DFT results

## HgSbAs in R3m, #160
r²SCAN + spin-orbit coupling results
remark: The undoped crystal's own electrons and holes change the coefficient by 10 μV/K or more up to 10²¹ per cm³ at 300 K, up to 10²¹ at 600 K and up to 10²¹ at 900 K, and the second set's often at heavier doping and lower temperature too. Those values, of which some even have their sign reversed, hang on the overlap, and on giving electrons and holes the same relaxation time. r2SCAN can close a real gap. HSE06 gives these bands no gap
undoped thermopower at 300 K with ∇T along a: -21 μV/K
undoped thermopower at 600 K with ∇T along a: -40 μV/K
undoped thermopower at 900 K with ∇T along a: -54 μV/K
intrinsic Seebeck coefficient along the c axis at 300 K: -16 μV/K
intrinsic Seebeck coefficient along the c axis at 600 K: -29 μV/K
intrinsic Seebeck coefficient along the c axis at 900 K: -38 μV/K